Computed values

Tl3Sr2USe6 (C2/m) / r²SCAN+rVV10 / formation energy relative to the convex hull: 0.0 meV/atom / cohesive energy (E_coh): 4.16 eV/atom / volumetric mass density: 6.76 g/cm3 / ΔHf (incl. SOC): -1.367 eV/atom
C9H16O4 (C2/c) / r²SCAN+rVV10 / formation energy relative to the convex hull: 82 meV/atom / cohesive energy (E_coh): 4.52 eV/atom / volumetric mass density: 1.40 g/cm3
Rb6OsP4 (P63mc) / r²SCAN+rVV10 / formation energy relative to the convex hull: 32 meV/atom / cohesive energy (E_coh): 2.92 eV/atom / volumetric mass density: 3.64 g/cm3 / ΔHf (incl. SOC): -0.397 eV/atom
Rb2Zn3SiP4 (C222) / r2SCAN / formation energy relative to the convex hull: 18 meV/atom / cohesive energy (E_coh): 2.89 eV/atom / volumetric mass density: 3.82 g/cm3
CuZnPdO4 (Imma) / r²SCAN+U / formation energy relative to the convex hull: 0.0 meV/atom / volumetric mass density: 6.52 g/cm3
Sr2InUS6 (R3) / r²SCAN+rVV10 / formation energy relative to the convex hull: 51 meV/atom / cohesive energy (E_coh): 4.81 eV/atom / volumetric mass density: 4.70 g/cm3 / ΔHf (incl. SOC): -1.716 eV/atom
RaLaCrTiO6 (F-43m) / r²SCAN+U / formation energy relative to the convex hull: 64 meV/atom / volumetric mass density: 7.44 g/cm3 / ΔHf (incl. SOC): -3.181 eV/atom
AgAl5S8 (F-43m) / r2SCAN / formation energy relative to the convex hull: 27 meV/atom / cohesive energy (E_coh): 4.30 eV/atom / volumetric mass density: 3.20 g/cm3; vs lab value: Ag0.5Al2.5S4 (alloy, spinel, Fd-3m): density 3.26 g/cm³ (X-ray density)
Cs2PuO2Br4 (P21/c) / r²SCAN+U / formation energy relative to the convex hull: 91 meV/atom / volumetric mass density: 4.62 g/cm3
La(SeO3)F (P21/m) / r2SCAN / formation energy relative to the convex hull: 57 meV/atom / cohesive energy (E_coh): 5.18 eV/atom / volumetric mass density: 4.05 g/cm3
SrSb2O4 (C2/m) / r²SCAN+rVV10 / formation energy relative to the convex hull: 6 meV/atom / cohesive energy (E_coh): 4.76 eV/atom / volumetric mass density: 5.22 g/cm3 / ΔHf (incl. SOC): -2.047 eV/atom
Li3PtRh3O8 (R-3m) / r2SCAN / formation energy relative to the convex hull: 42 meV/atom / cohesive energy (E_coh): 4.55 eV/atom / volumetric mass density: 7.08 g/cm3 / ΔHf (incl. SOC): -1.262 eV/atom
Mg2MnBr6 (P-31m) / r²SCAN+U+rVV10 / formation energy relative to the convex hull: 0.0 meV/atom / volumetric mass density: 4.04 g/cm3
HgBe2In2I6 (P-1) / r²SCAN+rVV10 / formation energy relative to the convex hull: 52 meV/atom / cohesive energy (E_coh): 2.54 eV/atom / volumetric mass density: 5.21 g/cm3 / ΔHf (incl. SOC): -0.469 eV/atom
MnInBr3 (Pnma) / r²SCAN+U+rVV10 / formation energy relative to the convex hull: 0.0 meV/atom / volumetric mass density: 4.81 g/cm3
MgAlCrS4 (Imma) / r2SCAN / formation energy relative to the convex hull: 35 meV/atom / cohesive energy (E_coh): 4.23 eV/atom / volumetric mass density: 2.96 g/cm3
Cd2PaVO6 (R3) / r2SCAN / formation energy relative to the convex hull: 96 meV/atom / cohesive energy (E_coh): 5.49 eV/atom / volumetric mass density: 7.71 g/cm3 / ΔHf (incl. SOC): -2.478 eV/atom
α-Na2UO4 / r2SCAN / formation energy relative to the convex hull: 0.0 meV/atom / cohesive energy (E_coh): 5.53 eV/atom / volumetric mass density: 5.97 g/cm3 / ΔHf (incl. SOC): -2.847 eV/atom; vs lab value: formation enthalpy -1897.3 kJ/mol (α, 298.15 K, solution calorimetry); Na2UO4 (orthorhombic, Fmmm): density 5.51 g/cm³
BaCuF4 (I4/mcm) / r²SCAN+U / formation energy relative to the convex hull: 28 meV/atom / volumetric mass density: 4.69 g/cm3
CaLaH5 (I41md) / r2SCAN / formation energy relative to the convex hull: 24 meV/atom / cohesive energy (E_coh): 3.19 eV/atom / volumetric mass density: 3.67 g/cm3
RbYPuBr6 (P-31c) / r²SCAN+U / formation energy relative to the convex hull: 0.0 meV/atom / volumetric mass density: 4.09 g/cm3
NaYMgCl6 (P-31c) / r²SCAN+rVV10 / formation energy relative to the convex hull: 1 meV/atom / cohesive energy (E_coh): 4.11 eV/atom / volumetric mass density: 2.57 g/cm3
Cs3NiCl7 (P4/mbm) / r²SCAN+U+rVV10 / formation energy relative to the convex hull: 97 meV/atom / volumetric mass density: 3.56 g/cm3
CsTlMgBr4 (P21/m) / r²SCAN+rVV10 / formation energy relative to the convex hull: 49 meV/atom / cohesive energy (E_coh): 3.14 eV/atom / volumetric mass density: 4.61 g/cm3 / ΔHf (incl. SOC): -1.558 eV/atom